When PrMg (110) (Pm$\bar{3}$m)/strontium dialuminate (110) (C2/c) is calculated with r2SCAN+rVV10 (remark: this method failed a lab check: work of separation), the work of separation is 1.85 J m⁻².

When R-3 Te4O9(0001) on F-43m InSb(111)A is calculated with r2SCAN+rVV10, the work of separation is 0.73 J m⁻² and the shortest nearest-neighbour distance across the interface is 2.00 angstrom.

We ran r2SCAN+rVV10 on R-3m BaTiF6(11-20) on R-3m Bi2Se3(0001) and found that its work of separation is 0.19 J m⁻², its shortest nearest-neighbour distance across the interface is 2.91 angstrom and its interface dipole Δ is 0.13 eV.

When aluminum (111) (Fm$\bar{3}$m)/lutetium niobate (22$\bar{1}$) (C2/c), fit 3 is calculated with r2SCAN+rVV10 (remark: this method failed a lab check: work of separation), the work of separation is 0.849 J m⁻².